Simulation summary

Crystal & Symmetry & System & Functional & Result \\
\hline
Nb$_{7}$Mo & I4/mmm & - & r²SCAN & E$_{form}$ -0.03 eV/atom \\
MnPd$_{2}$Zn & Pmmm & - & r²SCAN & total magnetic moment per atom 0.00 μB per atom \\
Fr$_{2}$Hg$_{2}$F$_{7}$ & C2/m & - & r²SCAN & mercury 5d density of states at the Fermi energy per eV per mercury atom 0.53; fluorine 2p density of states at the Fermi energy per eV per fluorine atom 0.29 \\
C14H10AgN5O3S2 & P2/c & - & r²SCAN & r²SCAN energy gap without spin-orbit interaction 2.25 eV \\
quadruple perovskite YCu$_{3}$Fe$_{4}$O$_{12}$ & Im$\bar{3}$ & - & r2SCAN+U & per-axis rms displacement of Y atoms from equilibrium at 298 K 0.087 angstrom; per-axis rms displacement of Cu atoms from equilibrium at 298 K 0.060 angstrom; per-axis rms displacement of Fe atoms from equilibrium at 298 K 0.062 angstrom; per-axis rms displacement of O atoms from equilibrium at 298 K 0.074 angstrom \\
Ti$_{3}$PdAl$_{2}$C & Fd$\bar{3}$m & - & r²SCAN & C-site V$_{zz}$ -0.43 ×10²¹ V/m²; C quadrupolar asymmetry parameter η$_{Q}$ 0.00 \\
GeSc$_{2}$Te$_{4}$ & R3m & - & r2SCAN+rVV10 & E$_{form}$ -0.99 eV/atom \\
trigonal bismuth orthophosphate & - & As$_{\mathrm{P}}$ defect, 1 out of 6 & r2SCAN+D3(BJ) & energy of substitution 4.11 eV \\
ZrNiB4 & Cmmm & - & r²SCAN & mean Zr Bader volume 11.5 Å³; mean Ni Bader volume 9.4 Å³; mean B Bader volume 8.1 Å³ \\
ordered W$_{0.5}$Mo$_{0.5}$Ge & P$\bar{6}$m2 & (11$\bar{2}$0) surface, 11.1 Å thick film & PET-OMAD-S (machine-learned potential) & surface energy 2.42 J/m^2 \\
MgMn$_{4}$Cr$_{2}$O$_{12}$ & C2 & - & r2SCAN+U+rVV10 & magnetic polarization J 1.03 T \\
NaLi$_{2}$Bi & Fm$\bar{3}$m & - & r2SCAN+SOC & valence-band Δ$_{SO}$ 1.99 eV; valence-band spin splitting 0.00 meV; valence-band linear Rashba/Dresselhaus spin-splitting coefficient 0.00 eV Å; conduction-band spin splitting 0.00 meV; spin-splitting coefficient α for conduction electrons 0.00 eV Å \\